DFT results

Q: What does LAK give for Sc₄BiSb₃ [Pm-3m] (remark: doubtful: it includes the strain energy of another functional's geometry)?
A: The energy of mixing from ScSb and ScBi in the Fm-3m structure is 3.565 meV/atom.